{"formula": "alpha-quartz silica", "sg": "#154", "case": "interstitial Li paired with a substitutional Zr impurity at the Si site", "xc": "hybrid DFT (HSE06)", "remark": "the host may rearrange around Zr_Si–Li_i(-1)", "acceptor ionization energy (0/-) [eV]": 6.31, "(0/-) level's depth below the conduction band minimum [eV]": 1.47}
{"formula": "Cd₂HgSe₃", "sg": "#9", "case": "Cd vacancy, Wyckoff position 4a (0.0, 0.25, 0.5)", "xc": "hybrid DFT (HSE06)", "(2+/0) level relative to the valence band maximum [eV]": 0.49, "(2+/0) level's depth below the conduction band minimum [eV]": 0.45, "(0/2-) level relative to the valence band maximum [eV]": 0.56, "(0/2-) level's depth below the conduction band minimum [eV]": 0.38}
{"formula": "beta-Si3N4", "sg": "P63/m", "case": "Ge on Si's site next to Si on N's site", "xc": "DFT (r2SCAN)", "remark": "Ge_Si–Si_N(+1) can rearrange into a lower defect; the host may rearrange around Ge_Si–Si_N(+1); Ge_Si–Si_N can rearrange into a lower defect", "(2+/+) level relative to the valence band maximum [eV]": 0.92, "(+/-) level relative to the valence band maximum [eV]": 1.71}
{"formula": "scandium(III) selenide (Sc₂Se₃)", "sg": "#12", "case": "substitutional F impurity at the Se site, site multiplicity 4, Wyckoff letter i, coordinates 0.26, 0, 0.75", "xc": "DD-RSH-CAM", "(+/0) level relative to the valence band maximum [eV]": 1.63, "donor ionization energy (+/0) [eV]": 0.01}
{"formula": "AlGa₇P₈", "sg": "#216", "case": "interstitial P", "xc": "hybrid DFT (HSE06)", "(+/0) level relative to the valence band maximum [eV]": 1.06, "donor ionization energy (+/0) [eV]": 1.21, "acceptor ionization energy (0/-) [eV]": 1.28, "(0/-) level's depth below the conduction band minimum [eV]": 0.99}
{"formula": "PtZnBa₃O₆", "sg": "#167", "case": "antisite Pt on the Zn sublattice", "xc": "hybrid DFT (HSE06)", "remark": "further charges may be stable", "(2+/0) level relative to the valence band maximum [eV]": 0.49, "(2+/0) level's depth below the conduction band minimum [eV]": 3.83, "(0/2-) level relative to the valence band maximum [eV]": 3.11, "(0/2-) level's depth below the conduction band minimum [eV]": 1.20}
{"formula": "Sn₂PtRuTa₂", "sg": "#122", "case": "substitutional C impurity at the Sn site", "xc": "DD-RSH-CAM", "(+/0) level relative to the valence band maximum [eV]": 0.37, "donor ionization energy (+/0) [eV]": 0.90, "acceptor ionization energy (0/-) [eV]": 1.00, "(0/-) level's depth below the conduction band minimum [eV]": 0.27}
{"formula": "PbAs₂O₆", "sg": "#162", "case": "substitutional Mo impurity at the As site", "xc": "hybrid DFT (HSE06)", "(+/0) level relative to the valence band maximum [eV]": 1.44, "donor ionization energy (+/0) [eV]": 2.42}
{"formula": "dmitryivanovite (monocalcium aluminate)", "case": "antisite Ca on the Al sublattice, Wyckoff position 4e at (0.3, 0.1, 0.89)", "xc": "r2SCAN with HSE06 band edges", "(+/-) level relative to the valence band maximum [eV]": 1.90, "(+/-) level's depth below the conduction band minimum [eV]": 4.36}
{"formula": "magnesium diselenite (MgSe₂O₅)", "sg": "#60", "case": "substitutional F impurity at the O site, 8d: 0.19, 0.21, 0.16", "xc": "hybrid DFT (HSE06)", "(+/0) level relative to the valence band maximum [eV]": 2.21, "donor ionization energy (+/0) [eV]": 2.18, "acceptor ionization energy (0/-) [eV]": 2.73, "(0/-) level's depth below the conduction band minimum [eV]": 1.67}
{"formula": "4H-silicon carbide", "sg": "#186", "case": "substitutional N impurity at the C site paired with antisite C on the Si sublattice", "xc": "hybrid DFT (HSE06)", "(+/0) level relative to the valence band maximum [eV]": 1.77, "donor ionization energy (+/0) [eV]": 1.37, "acceptor ionization energy (0/-) [eV]": 2.85, "(0/-) level's depth below the conduction band minimum [eV]": 0.29}
{"formula": "Mg2SnS4", "sg": "Pnma", "case": "S vacancy, site 8d at 0.17 0.5 0.24", "xc": "r2SCAN with HSE06 band edges", "remark": "further charges may be stable", "(2+/0) level relative to the valence band maximum [eV]": 1.07, "(2+/0) level's depth below the conduction band minimum [eV]": 2.17}
{"formula": "SrSnF6", "sg": "Fm-3m", "case": "Sb on Sn's site", "xc": "r2SCAN with HSE06 band edges", "(+/0) level relative to the valence band maximum [eV]": 5.56, "donor ionization energy (+/0) [eV]": 2.54, "acceptor ionization energy (0/-) [eV]": 5.96, "(0/-) level's depth below the conduction band minimum [eV]": 2.14}
{"formula": "monoclinic aluminum niobate", "case": "interstitial H", "xc": "DD-RSH-CAM", "(+/0) level relative to the valence band maximum [eV]": 4.86, "donor ionization energy (+/0) [eV]": 1.78, "acceptor ionization energy (0/-) [eV]": 6.05, "(0/-) level's depth below the conduction band minimum [eV]": 0.60}
{"formula": "Ruddlesden–Popper Zr₂Ba₃O₇", "case": "Ba vacancy, Wyckoff position 4e at (0, 0, 0.19)", "xc": "r2SCAN with HSE06 band edges", "(-/2-) level relative to the valence band maximum [eV]": 1.04, "(-/2-) level's depth below the conduction band minimum [eV]": 3.65}
{"formula": "6H-ZnS", "sg": "P63mc", "case": "interstitial Zn", "xc": "r2SCAN with HSE06 band edges", "remark": "further charges may be stable", "(2+/+) level relative to the valence band maximum [eV]": 2.27, "(2+/+) level's depth below the conduction band minimum [eV]": 1.12, "(+/0) level relative to the valence band maximum [eV]": 2.39, "donor ionization energy (+/0) [eV]": 1.00}
{"formula": "chalcopyrite AlGaAs₂", "case": "interstitial Al", "xc": "hybrid DFT (HSE06)", "remark": "further charges may be stable", "(+/0) level relative to the valence band maximum [eV]": 2.05, "donor ionization energy (+/0) [eV]": 0.03}
{"formula": "SrMg3TiN4", "sg": "I41/a", "case": "Mg on Sr's site", "xc": "r2SCAN with HSE06 band edges", "(+/0) level relative to the valence band maximum [eV]": 0.28, "donor ionization energy (+/0) [eV]": 3.32, "acceptor ionization energy (0/-) [eV]": 3.31, "(0/-) level's depth below the conduction band minimum [eV]": 0.28}
{"formula": "magnesium silicon phosphide (MgSiP₂)", "sg": "#33", "case": "substitutional Al impurity at the Si site", "xc": "hybrid DFT (HSE06)", "remark": "further charges may be stable", "(+/-) level relative to the valence band maximum [eV]": 0.10, "(+/-) level's depth below the conduction band minimum [eV]": 2.44}
{"formula": "In₂AgAsS₂", "sg": "#119", "case": "substitutional O impurity at the As site", "xc": "r2SCAN+rVV10 with HSE06 band edges", "remark": "further charges may be stable", "(+/-) level relative to the valence band maximum [eV]": 0.72, "(+/-) level's depth below the conduction band minimum [eV]": 0.08}
{"formula": "Ca₂Ge₇O₁₆", "sg": "#117", "case": "substitutional La impurity at the Ca site", "xc": "hybrid DFT (HSE06)", "(+/0) level relative to the valence band maximum [eV]": 5.04, "donor ionization energy (+/0) [eV]": 0.06, "acceptor ionization energy (0/-) [eV]": 5.07, "(0/-) level's depth below the conduction band minimum [eV]": 0.03}
{"formula": "Ruddlesden-Popper Al₂La₂SrO₇", "case": "antisite Al on the La sublattice", "xc": "r2SCAN with HSE06 band edges", "(+/0) level relative to the valence band maximum [eV]": 0.90, "donor ionization energy (+/0) [eV]": 3.48}
{"formula": "PZT 50/50 (Pb₂ZrTiO₆)", "sg": "#99", "case": "antisite Zr on the Ti sublattice", "xc": "r2SCAN with HSE06 band edges", "remark": "further charges may be stable", "(2+/0) level relative to the valence band maximum [eV]": 0.04, "(2+/0) level's depth below the conduction band minimum [eV]": 3.44}
{"formula": "monoclinic zirconia", "sg": "#14", "case": "substitutional Si impurity at the Zr site paired with a substitutional Ca impurity at the Zr site", "xc": "DFT (r2SCAN)", "remark": "some electrons of Ca_Zr–Si_Zr(-3) may be the host's own", "(2-/3-) level relative to the valence band maximum [eV]": 4.38}
{"formula": "ScAgS₂", "sg": "#164", "case": "substitutional Mg impurity at the Sc site", "xc": "hybrid DFT (HSE06)", "acceptor ionization energy (0/-) [eV]": 0.01, "(0/-) level's depth below the conduction band minimum [eV]": 1.92}
{"formula": "Ga₃CuAs₂Se₂", "sg": "#115", "case": "substitutional C impurity at the As site", "xc": "hybrid DFT (HSE06)", "acceptor ionization energy (0/-) [eV]": 0.05, "(0/-) level's depth below the conduction band minimum [eV]": 0.92}
{"formula": "AlZn₂AgSe₄", "sg": "#121", "case": "Ag vacancy", "xc": "r2SCAN with HSE06 band edges", "remark": "further charges may be stable", "acceptor ionization energy (0/-) [eV]": 0.28, "(0/-) level's depth below the conduction band minimum [eV]": 1.93}
{"formula": "C₈H₁₄ClGaN₆S₂", "sg": "#2", "case": "H vacancy, site multiplicity 2, Wyckoff letter i, coordinates 0.22, 0.23, 0.76", "xc": "DD-RSH-CAM", "(+/0) level relative to the valence band maximum [eV]": 0.35, "donor ionization energy (+/0) [eV]": 3.18, "acceptor ionization energy (0/-) [eV]": 2.73, "(0/-) level's depth below the conduction band minimum [eV]": 0.80}
{"formula": "amorphous HfO2", "case": "Ru on Hf's site, mean over sites", "xc": "hybrid DFT (HSE06)", "remark": "this method failed its lab check; a learned potential made the glass", "(+/0) level relative to the valence band maximum [eV]": 1.84, "donor ionization energy (+/0) [eV]": 3.78, "acceptor ionization energy (0/-) [eV]": 2.81, "(0/-) level's depth below the conduction band minimum [eV]": 2.80}
{"formula": "Li3BN2", "sg": "P21/c", "case": "N vacancy, site 4e at 0.49 0.2 0.13", "xc": "r2SCAN with HSE06 band edges", "remark": "further charges may be stable", "(+/0) level relative to the valence band maximum [eV]": 3.52, "donor ionization energy (+/0) [eV]": 1.19, "acceptor ionization energy (0/-) [eV]": 4.23, "(0/-) level's depth below the conduction band minimum [eV]": 0.47, "(-/2-) level relative to the valence band maximum [eV]": 4.69, "(-/2-) level's depth below the conduction band minimum [eV]": 0.01}
{"formula": "diamond (carbon)", "case": "interstitial C paired with a substitutional Be atom", "xc": "DFT (r2SCAN)", "remark": "Be_C–C_i(0) has rearranged away from the named sites", "(0/2-) level relative to the valence band maximum [eV]": 3.77}
{"formula": "LaAlO3", "sg": "Cmcm", "case": "Al vacancy, site 4c at 0 0.41 0.25", "xc": "hybrid DFT (HSE06)", "(3+/2+) level relative to the valence band maximum [eV]": 1.24, "(3+/2+) level's depth below the conduction band minimum [eV]": 4.85, "(2+/+) level's depth below the conduction band minimum [eV]": 4.56, "(+/-) level relative to the valence band maximum [eV]": 2.03, "(+/-) level's depth below the conduction band minimum [eV]": 4.05}